Calculated properties

* Mo(Se1−xTex)2 (x = 0.75) (P63/mmc, #194), randomly mixed alloy: r2SCAN+rVV10 energy of mixing 11.2 meV per atom, ΔH_mix/[x(1 − x)] 0.090 eV per shared site, mass density 7.36 g cm⁻³, deviation from Vegard's law, (V − V_Vegard)/V_Vegard 1.0 %
* Ra2GdAg5S6 (C2/m): r2SCAN ΔE_hull 0.0 meV per atom, cohesive energy of the solid 3.99 eV per atom, mass density 6.60 g cm⁻³, formation energy with SOC -1.197 eV per atom